{"compound": "ordered Sc0.5In0.5N", "space_group": "Cm", "method": "DFT (PBEsol)", "volume of the unit cell (24 atoms) [Å³]": 285.4, "volume per atom [Å³]": 11.89}
{"compound": "HgCd2BeMg2Se6", "space_group": "Pm", "method": "PET-OMat-S (machine-learned potential)", "volume of the unit cell [Å³]": 319.7, "number of atoms in the cell": 12}
{"compound": "zinc blende aluminum antimonide", "method": "DFT (PBEsol)", "volume of the unit cell (Z = 4) [Å³]": 233.2, "volume per atom [Å³]": 29.15}
{"compound": "calcium cyanamide", "space_group": "R-3m", "method": "WC", "volume of the unit cell (hexagonal axes) [Å³]": 171.1, "number of atoms in the cell": 12}
{"compound": "ScHfAu4 intermetallic", "space_group": "P4/mmm", "method": "r2SCAN meta-GGA", "volume of the unit cell [Å³]": 109.9, "number of formula units Z": 1}
{"compound": "ZrTi3TaN5 (zirconium titanium tantalum nitride)", "space_group": "I4mm", "method": "DFT (PBE)", "volume of the unit cell [Å³]": 208.2, "number of atoms in the cell": 20, "volume per atom [Å³]": 10.41}
{"compound": "Rb4AuH2F", "space_group": "P2/m", "method": "r2SCAN+rVV10", "volume of the unit cell [Å³]": 228.6, "number of formula units Z": 1, "volume per atom [Å³]": 28.58}
{"compound": "Ba2PF", "space_group": "Pnma", "method": "r2SCAN meta-GGA", "volume of the unit cell (Z = 4) [Å³]": 480.3}
{"compound": "BeZnSe2", "space_group": "R3m", "method": "MACE-MPA-0+D3(BJ) (machine-learned potential)", "volume of the unit cell (hexagonal axes) [Å³]": 238.2, "number of atoms in the cell": 12, "volume per atom [Å³]": 19.85}
{"compound": "cubic perovskite calcium stannate", "method": "SCAN", "volume of the unit cell [Å³]": 64.61, "number of formula units Z": 1}
{"compound": "CaF2", "space_group": "Fm-3m", "method": "PET-MAD-S 1.6 (machine-learned potential)", "volume of the unit cell [Å³]": 162.0, "number of atoms in the cell": 12, "volume per atom [Å³]": 13.50}
{"compound": "MnNi2P (manganese nickel phosphide)", "space_group": "P4/mmm", "method": "PET-OMat-S (machine-learned potential)", "volume of the unit cell [Å³]": 44.16, "number of formula units Z": 1}
{"compound": "TiTaO3 (titanium tantalum oxide)", "space_group": "Pmmn", "method": "r2SCAN+U", "volume of the unit cell [Å³]": 458.8, "number of formula units Z": 8}
{"compound": "SrZn2PtGe (strontium zinc platinum germanide)", "space_group": "I4mm", "method": "DFT (PBEsol)", "volume of the unit cell (Z = 2) [Å³]": 194.4}
{"compound": "In4P3Cl3", "space_group": "Cm", "method": "MACE-MPA-0 (machine-learned potential)", "volume of the unit cell (Z = 2) [Å³]": 528.9, "volume per atom [Å³]": 26.45}
{"compound": "Pt3Te2Se4", "space_group": "Cm", "method": "rVV10", "volume of the unit cell (18 atoms) [Å³]": 418.9}
{"compound": "MoGaN2 (molybdenum gallium nitride)", "space_group": "P3m1", "method": "r2SCAN meta-GGA", "volume of the unit cell (Z = 1) [Å³]": 46.44}
{"compound": "LaCuOS", "space_group": "P4/nmm", "method": "PBE+D3(BJ)", "volume of the unit cell [Å³]": 132.7, "number of atoms in the cell": 8}
{"compound": "La2Sc2Pd9Al6 intermetallic", "space_group": "R-3m", "method": "DFT (PBE)", "volume of the unit cell (hexagonal axes, Z = 3) [Å³]": 1008}
{"compound": "CsScSe2 (cesium scandium selenide)", "space_group": "C2/c", "method": "SOGGA", "volume of the unit cell [Å³]": 590.6, "number of formula units Z": 4}
{"compound": "Al7Ga8BiAg16Te32", "space_group": "I-4", "method": "r2SCAN+rVV10", "volume of the unit cell [Å³]": 3930, "number of atoms in the cell": 128}
{"compound": "BaW2O9Te", "space_group": "Pnma", "method": "r2SCAN meta-GGA", "volume of the unit cell [Å³]": 775.8, "number of atoms in the cell": 52}
{"compound": "TaSe2H", "space_group": "R3m", "method": "rVV10", "volume of the unit cell (hexagonal axes, 12 atoms) [Å³]": 211.1}
{"compound": "SnGe3Te4", "space_group": "Pmmm", "method": "MACE-MPA-0 (machine-learned potential)", "volume of the unit cell [Å³]": 227.6, "number of atoms in the cell": 8}